compound, symmetry, functional, remark, net moment [μB/formula unit]
NaNiSe, "P4/nmm, No. 129", r²SCAN+rVV10, -, 1.00
Cu3Nb2S8, P-3m1, r²SCAN+rVV10, another spin order may be lower, 2.95